Crystal, Symmetry, Functional, Result
Nb5Mo4Cr, P4/mmm, r2SCAN meta-GGA, nearest-neighbour bond length d(Nb–Cr) 2.73 Å; nearest-neighbour bond length d(Nb–Mo) 2.77 Å
KTlZnI4, P2_1/m, r2SCAN+rVV10, nearest-neighbour bond length d(Zn–I) 2.60 Å; nearest-neighbour bond length d(K–I) 3.46 Å; nearest-neighbour bond length d(Tl–I) 3.52 Å
Y2Pd3GaGe4, P-4m2, r2SCAN meta-GGA, nearest-neighbour bond length d(Pd–Ge) 2.42 Å; nearest-neighbour bond length d(Ga–Ge) 2.58 Å; nearest-neighbour bond length d(Y–Ge) 3.08 Å
PuI3, Cmcm, r2SCAN+rVV10, nearest-neighbour bond length d(Pu–I) 3.12 Å
Ca2PtAl, R3m, r2SCAN+rVV10, nearest-neighbour bond length d(Pt–Al) 2.47 Å; nearest-neighbour bond length d(Ca–Al) 3.13 Å; nearest-neighbour bond length d(Ca–Pt) 3.13 Å
B2S3, P2_1/c, r2SCAN+rVV10, nearest-neighbour bond length d(B–S) 1.79 Å
Rb2Pa2O5F2, I4/mmm, r2SCAN meta-GGA, nearest-neighbour bond length d(Pa–O) 2.12 Å; nearest-neighbour bond length d(Pa–F) 2.38 Å; nearest-neighbour bond length d(Rb–F) 2.84 Å
V4Pd5, I4/mmm, r2SCAN meta-GGA, shortest Pd–Pd bond length 2.70 Å; shortest V–V bond length 2.71 Å
Zr4Ag3, I4/mmm, r2SCAN meta-GGA, shortest Ag–Ag bond length 2.84 Å; nearest-neighbour bond length d(Zr–Ag) 2.93 Å
Li2PtH6, Fm-3m, r2SCAN meta-GGA, nearest-neighbour bond length d(Pt–H) 1.63 Å; nearest-neighbour bond length d(Li–H) 2.37 Å
Ca3Pd2In3Ge, P-62m, r2SCAN meta-GGA, nearest-neighbour bond length d(Pd–In) 2.84 Å; nearest-neighbour bond length d(In–Ge) 2.89 Å; nearest-neighbour bond length d(Ca–Ge) 3.09 Å
KNaS, Pnma, r2SCAN meta-GGA, nearest-neighbour bond length d(Na–S) 2.81 Å; nearest-neighbour bond length d(K–S) 3.19 Å
Sr2Ag3GaSn4, P-4m2, r2SCAN meta-GGA, nearest-neighbour bond length d(Ag–Sn) 2.71 Å; nearest-neighbour bond length d(Ga–Sn) 2.81 Å; nearest-neighbour bond length d(Sr–Ag) 3.49 Å
Ca2Rh3Si5, C2/c, r2SCAN meta-GGA, nearest-neighbour bond length d(Rh–Si) 2.38 Å; nearest-neighbour bond length d(Ca–Si) 3.00 Å
BaMn2O4(O2)2, Fddd, r2SCAN meta-GGA, shortest O–O bond length 1.31 Å; nearest-neighbour bond length d(Mn–O) 1.84 Å; nearest-neighbour bond length d(Ba–O) 2.69 Å
BaLa5In3, P-62m, r2SCAN meta-GGA, nearest-neighbour bond length d(La–In) 3.22 Å; shortest La–La bond length 3.28 Å; shortest Ba–Ba bond length 3.60 Å
K2UPuO6, Fm-3m, r2SCAN+U, nearest-neighbour bond length d(U–O) 2.08 Å; nearest-neighbour bond length d(Pu–O) 2.22 Å; nearest-neighbour bond length d(K–O) 3.05 Å
Ag2BiSbS4, Imma, r2SCAN meta-GGA, nearest-neighbour bond length d(Ag–S) 2.76 Å; nearest-neighbour bond length d(Sb–S) 2.78 Å; nearest-neighbour bond length d(Bi–S) 2.83 Å
HfZrRh, P4/mmm, r2SCAN meta-GGA, nearest-neighbour bond length d(Hf–Rh) 2.83 Å; nearest-neighbour bond length d(Zr–Rh) 2.85 Å
Gd(OH)S, P2_1/m, r2SCAN meta-GGA, nearest-neighbour bond length d(O–H) 0.97 Å; nearest-neighbour bond length d(Gd–O) 2.37 Å; nearest-neighbour bond length d(Gd–S) 2.77 Å
Mg2Ga5, C2/m, r2SCAN meta-GGA, shortest Ga–Ga bond length 2.84 Å; nearest-neighbour bond length d(Mg–Ga) 2.88 Å
Cu2F5, P-1, r2SCAN meta-GGA, nearest-neighbour bond length d(Cu–F) 1.79 Å
Er2SiAt2, P-3m1, r2SCAN+rVV10, nearest-neighbour bond length d(Er–Si) 2.85 Å; nearest-neighbour bond length d(Er–At) 3.20 Å
Ge5Te6, C2/m, r2SCAN+rVV10, nearest-neighbour bond length d(Ge–Te) 2.81 Å
Sc2Rh3Al, P4/mmm, r2SCAN meta-GGA, nearest-neighbour bond length d(Rh–Al) 2.64 Å; nearest-neighbour bond length d(Sc–Rh) 2.75 Å
C4H6N4O, P2_1/c, r2SCAN+rVV10, nearest-neighbour bond length d(H–N) 1.01 Å; nearest-neighbour bond length d(C–H) 1.08 Å; nearest-neighbour bond length d(C–O) 1.25 Å; nearest-neighbour bond length d(C–N) 1.33 Å
TmPdSn, P-62m, r2SCAN meta-GGA, nearest-neighbour bond length d(Pd–Sn) 2.76 Å; nearest-neighbour bond length d(Tm–Pd) 3.00 Å
HfMnRh6, P4/mmm, r2SCAN meta-GGA, shortest Rh–Rh bond length 2.66 Å; nearest-neighbour bond length d(Mn–Rh) 2.69 Å; nearest-neighbour bond length d(Hf–Rh) 2.74 Å
Li2BeI4, I-42m, r2SCAN+rVV10, nearest-neighbour bond length d(Be–I) 2.43 Å; nearest-neighbour bond length d(Li–I) 2.74 Å
melilite-type Er2Be2GeO7, -, r2SCAN meta-GGA, nearest-neighbour bond length d(Be–O) 1.56 Å; nearest-neighbour bond length d(Ge–O) 1.74 Å; nearest-neighbour bond length d(Er–O) 2.22 Å
AmPt, Cmcm, r2SCAN meta-GGA, shortest Pt–Pt bond length 2.85 Å; nearest-neighbour bond length d(Am–Pt) 3.00 Å
BaLa2Mg9, R-3m, r2SCAN meta-GGA, shortest Mg–Mg bond length 3.11 Å; nearest-neighbour bond length d(La–Mg) 3.57 Å; nearest-neighbour bond length d(Ba–Mg) 3.61 Å